DFT results

| formula | symmetry | theory | result |
|---|---|---|---|
| monoclinic potassium lithium cerium chloride (K₂LiCeCl₆) | P2₁/c, no. 14 | r2SCAN+U | magnetic moment at the Ce site 0.99 Bohr magnetons |
| FePd3Pt4 | I4/mmm | DFT-r2SCAN | magnetic moment at the Fe site 3.57 Bohr magnetons; magnetic moment at the Pt site 0.42 Bohr magnetons |
| orthorhombic manganese nickel phosphide (Mn₃NiP₂) | Pmc2₁, no. 26 | DFT-r2SCAN | magnetic moment at the Ni site 0.18 Bohr magnetons |
| monoclinic manganese rhodium titanium selenide (MnRhTiSe₄) | Cm, no. 8 | DFT-r2SCAN | magnetic moment at the Mn site 4.17 Bohr magnetons; magnetic moment at the Rh site -0.26 Bohr magnetons; magnetic moment at the Ti site -0.04 Bohr magnetons |
| tetragonal Ni₂Pd₅ intermetallic | I4/mmm, no. 139 | DFT-r2SCAN | magnetic moment at the Ni site 0.91 Bohr magnetons |
| monoclinic sodium lithium plutonium oxide (NaLiPuO₃) | P2₁/m, no. 11 | DFT-r2SCAN | magnetic moment at the Pu site 3.45 Bohr magnetons |
| cubic Ti₂NbV intermetallic | F4̄3m, no. 216 | DFT-r2SCAN | magnetic moment at the Nb site 0.33 Bohr magnetons; magnetic moment at the V site -2.01 Bohr magnetons |
| orthorhombic Fe₂Ni₃Al intermetallic | Cmmm, no. 65 | DFT-r2SCAN | magnetic moment at the Al site -0.04 Bohr magnetons |
| tetragonal AmOBr | P4/nmm, no. 129 | r2SCAN+rVV10 | magnetic moment at the Am site 5.42 Bohr magnetons; magnetic moment at the O site -0.07 Bohr magnetons |
| trigonal Gd₂CoSiI₂ | P3m1, no. 156 | r2SCAN+rVV10 | magnetic moment at the Co site -1.08 Bohr magnetons; magnetic moment at the Si site -0.06 Bohr magnetons |
| YNi4Pt | Cmmm | DFT-r2SCAN | magnetic moment at the Y site -0.07 Bohr magnetons; magnetic moment at the Pt site 0.14 Bohr magnetons |
| Fe2Co | P-3m1 | DFT-r2SCAN | magnetic moment at the Co site 1.92 Bohr magnetons |
| monoclinic chromium cobalt silicide (CrCoSi₂) | P2₁, no. 4 | DFT-r2SCAN | magnetic moment at the Cr site 0.75 Bohr magnetons |
| cubic Sc₂ZnIn intermetallic | Fm3̄m, no. 225 | DFT-r2SCAN | magnetic moment at the Sc site 0.05 Bohr magnetons |
| orthorhombic In₂(O₂)F₆ | Fmmm, no. 69 | r2SCAN+rVV10 | magnetic moment at the O site 0.57 Bohr magnetons |
| orthorhombic Ni₅Ir₂Ga intermetallic | Fmmm, no. 69 | DFT-r2SCAN | magnetic moment at the Ir site 0.59 Bohr magnetons |
| tetragonal nickel rhodium tin boride (Ni₂Rh₄Sn₂B) | I4/mmm, no. 139 | DFT-r2SCAN | magnetic moment at the Ni site 0.34 Bohr magnetons; magnetic moment at the Rh site 0.10 Bohr magnetons |
| hexagonal niobium nickel germanide (Nb₂Ni₃Ge) | P6₃/mmc, no. 194 | DFT-r2SCAN | magnetic moment at the Nb site 0.56 Bohr magnetons; magnetic moment at the Ni site 0.59 Bohr magnetons |
| orthorhombic HfCoAl₄ intermetallic | Pmma, no. 51 | DFT-r2SCAN | magnetic moment at the Hf site 0.10 Bohr magnetons; magnetic moment at the Co site 0.28 Bohr magnetons |
| cubic CaCu₃Fe₂Sb₂O₁₂ | Pn3̄, no. 201 | r2SCAN+U | magnetic moment at the Cu site -0.68 Bohr magnetons; magnetic moment at the Fe site 4.02 Bohr magnetons |
| tetragonal Zr₂CoRu intermetallic | P4/mmm, no. 123 | DFT-r2SCAN | magnetic moment at the Zr site -0.10 Bohr magnetons; magnetic moment at the Co site 1.53 Bohr magnetons; magnetic moment at the Ru site 0.06 Bohr magnetons |
| ScMg3 | P4/mmm | DFT-r2SCAN | magnetic moment at the Sc site 0.41 Bohr magnetons |
| tetragonal Zr₆MnCu intermetallic | I4/mmm, no. 139 | DFT-r2SCAN | magnetic moment at the Mn site 3.34 Bohr magnetons; magnetic moment at the Cu site -0.05 Bohr magnetons |
| monoclinic Na₂RaFeV₂O₈ | C2/m, no. 12 | r2SCAN+U | magnetic moment at the Fe site 3.46 Bohr magnetons; magnetic moment at the V site 0.04 Bohr magnetons |